DFT results

formula	space group	system	method	remark	VBM depth below vacuum [eV]	experiment
VTi₂O₆	P4₂/mnm	(101) surface plane, top layer O, then Ti, O, O and Ti, from the bulk band edges	r2SCAN+U	-	6.76	-
KHC2O4	P21/c	(010) surface, ending in KO over O, from the bulk band edges	DFT-HSE06	-	6.82	-
CrZnCa₂N₄	Pmn2₁	(110) surface plane, top layer Zn, then N, from the bulk band edges	DFT-r2SCAN	-	3.67	-
huntite-type neodymium iron borate	-	(112̄3) surface plane, top layer O, then 2 O and B, from the bulk band edges	r2SCAN+U	4f levels left out	6.84	-
BeZnSe₂	P4̄m2	(112) surface plane, top layer Se, then ZnBe, from the bulk band edges	DFT-r2SCAN	-	5.93	-
titanium triselenide (TiSe₃)	P2₁/m	(101̄) surface plane, top layer Se, then 2 Se, from the bulk band edges	DFT-HSE06	-	4.99	-
Ga₂Cu₂Te₃S	C2	(110) surface plane, top layer Te, then Ga, from the bulk band edges	r2SCAN+rVV10	-	4.87	-
Al₂InN₃	Cmc2₁	(100) surface plane, top layer InN, then Al, from the bulk band edges	DFT-r2SCAN	-	5.72	-
Sn₂GeSi₂	C2/m	(100) surface plane, hydrogen-terminated film, 10.4 Å thick	DFT-r2SCAN	-	4.19	-
Ga₂BAs₃O₁₂	P6₃/m	(0001) surface plane	DFT-r2SCAN	-	7.14	-
barium tetrapolyphosphate (Ba₃P₄O₁₃)	P1̄	(21̄0) surface plane, top layer O, then O (out of 3 O), 2 O (out of 3 O) and 3 O, from the bulk band edges	DFT-HSE06	-	8.84	-
tin(II) oxide (SnO)	P31c	(101̄0) surface plane	r2SCAN+rVV10	-	5.25	SnO (P4/nmm): surface ionisation energy = 4.65 eV (film, p-type, measured in air, photoelectron spectroscopy in air)